Computed values

## ordered Rb$_{1.5}$Na$_{0.5}$CeTe$_{3}$ (C2/m, monoclinic)
r2SCAN shifted to the HSE06 gap + SOC results
theoretical absorption onset relative to the band gap: 0.08 eV
E$_{onset}$ (direct absorption, α = 10/μm): 1.66 eV
direct contribution to the absorption coefficient at 589 nm: 27 per μm
limiting efficiency of a 0.5-micrometre-thick solar cell based on the direct absorption spectrum: 31.2 %